Computed values

1. NaFe4N4 (I4/m), double counting: fixed, bands: r2scan, kelvin: 600: r2SCAN+DMFT at 600 K with a fixed double counting magnetic-ion character at the poorer band edge in DMFT, set to 0 if gapless or if a wide band determines the gap 0.00 %